Calculated properties

r2SCAN run on YRh4Zn8 [I4/mmm, tetragonal] finished: computed Eg = 0.00 eV
HSE06 run on In4GaScP6 [Pmm2, orthorhombic] finished: computed Eg = 1.84 eV
DD-RSH-CAM run on Ba6BiSb2Br3 [C2/m, monoclinic] finished: computed Eg = 1.81 eV
HSE06 run on MgAgInSn [P3m1, trigonal] finished: computed Eg = 0.00 eV
HSE06 run on Hg3Zn3Se2S4 [P-4m2] finished: computed Eg = 1.27 eV
HSEsol run on Y3TaO7 [Cmcm], -3% biaxial strain in the (010) plane finished: computed Eg = 4.84 eV
PBEsol run on SrYInSnO6 [R3] finished: computed Eg = 2.29 eV
r2SCAN+rVV10 run on TaTe2 [C2/m, monoclinic], ISPIN = 1 finished: computed Eg = 0.00 eV
HSE06 run on BaPd2AuP [P4/nmm, tetragonal] finished: computed Eg = 0.00 eV
SG4 run on Hf2ZrRh [P4/mmm], +1.6% uniaxial strain along [110], other dimensions held finished: computed Eg = 0.00 eV
r2SCAN+U run on LiBiCu2F8 [I422, tetragonal] finished: computed Eg = 3.14 eV
r2SCAN+rVV10 run on In2BiTe [R-3m] finished: computed Eg = 0.00 eV